At the r²SCAN level, the (10-10) surface of Fe2Al [P-3m1] (ending in Al over Fe and, on the other side, ending in Fe over Fe) shows a mean surface energy of 2.36 J/m² and a mean tensile surface stress averaged over directions of 2.4 N/m.

At the r²SCAN level, the (0001) surface of trigonal cerium aluminum silicide (Ce3Al4Si6) [P-3m1] (Al-terminated, with Si and Ce beneath) shows a mean surface energy of 0.90 J/m² and a mean tensile surface stress averaged over directions of 0.4 N/m.

At the r²SCAN level, hexagonal intermetallic YbPdPb(11-21) surface [P-62m] (Pd-terminated, with Pb beneath and, on the other side, terminated by 2 Pd, with 2 Yb beneath) shows a mean surface energy of 0.82 J/m² and a mean tensile surface stress averaged over directions of 1.1 N/m.

At the r²SCAN level, the (021) surface of Eu2SiN3 [Cmce] (ending in EuSiN2 over Eu and, on the other side, ending in EuN over EuN) shows a mean surface energy of 1.33 J/m² and a mean tensile surface stress averaged over directions of 1.1 N/m.